Calculated properties

Formula & Space group & System & expt. & Method & Result \\
\hline
hcp Mg & P63/mmc & - & standard entropy = 7.77 cal/(mol K) (298 K, heat capacity integration) & GGA-PBEsol & entropy at 298.15 K 31.51 J/(mol K) \\
B1 AsSc & - & at 15 GPa & - & PET-OMAD-S (machine-learned potential) & isotropically averaged linear thermal expansion coefficient (TEC) at 300 K 6.053 ppm/K; heat-capacity-weighted average of the mode Grüneisen parameters at 300 K 1.267; Cp at 300 K 45.00 J/(mol K); entropy at 298.15 K 51.14 J/(mol K) \\
NaAlSiSe4 & I222 & element: Na & - & a learned potential, harmonic, at constant volume, on a structure that the potential relaxed and DFT didn't & lattice specific heat Cv at 298 K (harmonic phonons, ML potential) 157.5 J/(mol K) \\
scandium zirconium silicide ScZrSi₂ & P2₁/m & - & - & PET-MAD, by thermodynamic integration & melting point predicted by a universal machine-learning interatomic potential 2048 K; uMLIP-predicted latent heat of melting 140.8 kJ/mol; volume change on melting (universal potential) 6.8 % \\
thallium cadmium tin selenide Tl₂CdSnSe₄ & I-42m & - & - & r2SCAN+rVV10, harmonic & high-to-low edge ratio of the lowest-lying vibrational band gap at the r2SCAN level (1 if no gap opens) 1.13; r2SCAN ZPE 19.0 meV/atom; r2SCAN phonon entropy Sph(298 K) 392.0 J/(mol K) \\
cesium barium iodide Cs₄BaI₆ & P4/mmm & - & - & r2SCAN+rVV10, harmonic, at constant volume & CV(298 K) from r2SCAN harmonic phonons 273 J/(mol K) \\
Li-Tb-Mg-Hg compound LiTbMgHg₄ & I-4m2 & - & - & PBEsol, harmonic & edge ratio ν_high/ν_low of the lowest-frequency vibrational band gap calculated with PBEsol (1 if no gap opens) 1.4; PBEsol zero-point energy 22.8 meV/atom; PBEsol vibrational entropy S_vib at 298 K 314.3 J/(mol K) \\
Mg-Ag-Bi compound MgAgBi & F-43m & - & - & PET-OMAD-S (machine-learned potential) & lowest zone-centre optic mode frequency (negative when imaginary) 115.1 1/cm; isotropically averaged linear thermal expansion coefficient (TEC) at 300 K 21.90 ppm/K; heat-capacity-weighted average of the mode Grüneisen parameters at 300 K 2.102; Cp at 300 K 75.78 J/(mol K); entropy at 298.15 K 133.77 J/(mol K) \\
lithium nickel chromium oxide LiNi₂CrO₄ & Fmmm & - & - & harmonic phonons (r2SCAN+U, with PBEsol+U's Born charges) & vibrational contribution to the entropy at T = 298 K from r2SCAN with a Hubbard U correction 129.6 J/(mol K); lowest phonon frequency at cell-doubling wave vectors (r2SCAN+U, negative if imaginary) 119 1/cm; ratio of upper to lower edge of the lowest phonon band gap (r2SCAN+U, 1 if no gap) 1; highest zone-centre mode frequency from r²SCAN+U, neglecting LO–TO splitting 607 1/cm; lowest phonon frequency ω_min in r2SCAN+U (negative if imaginary, otherwise set to 0) 0 1/cm; minimum Γ-point optical phonon frequency using r2SCAN with a Hubbard U correction (imaginary modes negative) 189 1/cm \\
cesium indium tin telluride CsInSn₂Te₆ & P1 & element: Cs & - & a learned potential, harmonic, at constant volume, on a structure that the potential relaxed and DFT didn't & lattice specific heat Cv at 298 K (harmonic phonons, ML potential) 243 J/(mol K) \\
Zn2GaSbN4 & I-4 & element: Sb & - & PBEsol, harmonic & edge ratio ν_high/ν_low of the lowest-frequency vibrational band gap calculated with PBEsol (1 if no gap opens) 1.5; PBEsol zero-point energy 68.8 meV/atom; PBEsol vibrational entropy S_vib at 298 K 155.2 J/(mol K); average Sb vibrational frequency (PBEsol) 205 1/cm; PBEsol average force constant of antimony 452 N/m; one-dimensional root mean square displacement of antimony atoms at 0 K (PBEsol) 0.0305 Å \\
zirconium tantalum carbide ZrTa₃C₄ & Pm-3m & - & - & PET-OMAD-S (machine-learned potential) & isotropically averaged linear thermal expansion coefficient (TEC) at 300 K 5.704 ppm/K; heat-capacity-weighted average of the mode Grüneisen parameters at 300 K 1.789; Cp at 300 K 148.64 J/(mol K); entropy at 298.15 K 163.76 J/(mol K) \\
ordered Mg₀.₅Zn₀.₅Te & P3m1 & - & - & PET-OMAD-S (machine-learned potential) & entropy at 298.15 K 81.04 J/(mol K) \\
lanthanum cobalt phosphide LaCo₅P₃ & Cmcm & - & - & a learned potential, quasi-harmonic to first order, at constant pressure, on a structure that the potential relaxed and DFT didn't & constant-pressure heat capacity at 300 K from a machine-learning potential 198.9 J/(mol K) \\
thorium platinum silicide ThPtSi & I4₁md & - & - & PBEsol, quasi-harmonic to first order, at constant pressure, with the electrons' part, if any & isobaric heat capacity Cp at 300 K (PBEsol) 72.6 J/(mol K) \\
CuOPmSe & P4/nmm & - & - & PBEsol, harmonic, at constant volume & harmonic Cv(298 K) from PBEsol 90.0 J/(mol K) \\
half-Heusler TiPtGe & F-43m & - & - & GGA-PBEsol & lowest zone-centre optic mode frequency (negative when imaginary) 198.2 1/cm; isotropically averaged linear thermal expansion coefficient (TEC) at 300 K 6.968 ppm/K; heat-capacity-weighted average of the mode Grüneisen parameters at 300 K 1.586; Cp at 300 K 69.93 J/(mol K); entropy at 298.15 K 91.05 J/(mol K) \\
rock-salt FLi & - & - & standard entropy = 35.65 J/(mol K) (rock-salt, 298 K) & r2SCAN, harmonic & high-to-low edge ratio of the lowest-lying vibrational band gap at the r2SCAN level (1 if no gap opens) 1; r2SCAN ZPE 62.5 meV/atom; r2SCAN phonon entropy Sph(298 K) 34.2 J/(mol K) \\
yttrium nickel germanide YNiGe₂ & Cmcm & - & - & PET-OMAD, quasi-harmonic to first order, at constant pressure (on a structure that the potential relaxed and DFT didn't) & constant-pressure heat capacity at 300 K from a machine-learning potential 96.0 J/(mol K) \\
lithium zirconium sulfide LiZr₂S₄ & Fd-3m & - & - & a learned potential, quasi-harmonic to first order, at constant pressure, on a structure that the potential relaxed and DFT didn't & constant-pressure heat capacity at 300 K from a machine-learning potential 156.1 J/(mol K) \\
potassium molybdenum telluride KMo₃Te₃ & P6₃/m & - & - & a learned potential, quasi-harmonic to first order, at constant pressure, on a structure that the potential relaxed and DFT didn't & constant-pressure heat capacity at 300 K from a machine-learning potential 168.7 J/(mol K) \\
CSi₇ & P-4m2 & - & - & PET-OMAD-S (machine-learned potential) & lowest zone-centre optic mode frequency (negative when imaginary) 103.0 1/cm; isotropically averaged linear thermal expansion coefficient (TEC) at 300 K 1.906 ppm/K; heat-capacity-weighted average of the mode Grüneisen parameters at 300 K 0.324; Cp at 300 K 153.84 J/(mol K); entropy at 298.15 K 144.96 J/(mol K) \\
Ca-Sr-Bi compound CaSr₂Bi₂ & P-3m1 & - & - & GGA-PBEsol & lowest zone-centre optic mode frequency (negative when imaginary) 54.48 1/cm; isotropically averaged linear thermal expansion coefficient (TEC) at 300 K 18.42 ppm/K; CTE perpendicular to c at 300 K 14.47 ppm/K; linear thermal expansion coefficient parallel to the c axis at 300 K 26.31 ppm/K; heat-capacity-weighted average of the mode Grüneisen parameters at 300 K 1.542; Cp at 300 K 125.60 J/(mol K) \\
La-Hg compound LaHg₃ & P6₃/mmc & - & - & PET-OMat, harmonic, at constant volume, on a structure that the potential relaxed and DFT didn't & lattice specific heat Cv at 298 K (harmonic phonons, ML potential) 98.8 J/(mol K) \\
CoNiP & F-43m & double counting: fixed, kelvin: 600 & - & PBEsol+DMFT at 600 K with a fixed double counting & smaller of the magnetic-ion shares of the valence and conduction band edge states in DMFT, taken as 0 when no gap exists or a wide band sets it 0.0 %; electronic heat capacity coefficient by DMFT 6.0 mJ/(mol K²) \\
CsCl-type RuSi & - & - & - & PET-OMAD-S (machine-learned potential) & isotropically averaged linear thermal expansion coefficient (TEC) at 300 K 9.693 ppm/K; heat-capacity-weighted average of the mode Grüneisen parameters at 300 K 2.422; Cp at 300 K 45.36 J/(mol K); entropy at 298.15 K 50.34 J/(mol K) \\
WC-type NNb & - & - & NNb (cubic, Fm-3m): linear thermal expansion coefficient = 10.1 10⁻⁶/K (293 to 1273 K), heat capacity = 45 J/(mol K); NNb (fcc, Fm-3m): linear thermal expansion coefficient = 10.1 10⁻⁶/K; NNb (phase not stated): linear thermal expansion coefficient = 10.1 10⁻⁶/K (293 to 543 K) & GGA-PBEsol & lowest zone-centre optic mode frequency (negative when imaginary) 525.9 1/cm; isotropically averaged linear thermal expansion coefficient (TEC) at 300 K 4.180 ppm/K; CTE perpendicular to c at 300 K 4.394 ppm/K; linear thermal expansion coefficient parallel to the c axis at 300 K 3.752 ppm/K; heat-capacity-weighted average of the mode Grüneisen parameters at 300 K 1.490; Cp at 300 K 36.64 J/(mol K) \\
gamma-CMo & - & - & CMo (phase not stated): standard entropy = 36.7 J/(mol K) (298.15 K) & GGA-PBEsol & entropy at 298.15 K 26.30 J/(mol K) \\
schiavinatoite (BNbO₄) & - & - & - & PET-MAD, quasi-harmonic to first order, at constant pressure (on a structure that the potential relaxed and DFT didn't) & constant-pressure heat capacity at 300 K from a machine-learning potential 92.4 J/(mol K) \\
B2 AuYb & - & - & - & PBEsol, quasi-harmonic to first order, at constant pressure, with the electrons' part, if any & isobaric heat capacity Cp at 300 K (PBEsol) 53.0 J/(mol K) \\
O₆TeW & P2₁/c & element: Te & - & r2SCAN, harmonic, at constant volume & CV(298 K) from r2SCAN harmonic phonons 144.0 J/(mol K) \\
NiAs-type CoS & - & double counting: fixed, kelvin: 600 & - & PBEsol+DMFT at 600 K with a fixed double counting & smaller of the magnetic-ion shares of the valence and conduction band edge states in DMFT, taken as 0 when no gap exists or a wide band sets it 0.0 %; electronic heat capacity coefficient by DMFT 7.6 mJ/(mol K²) \\